{"compound": "tetragonal CdAs2", "space_group": "I4122, No. 98", "system": "(211) slab, As termination above CdAs and, on the other side, Cd termination above As", "method": "r2SCAN+rVV10", "mean surface energy [J/m²]": 0.67, "mean tensile surface stress averaged over directions [N/m]": 0.7}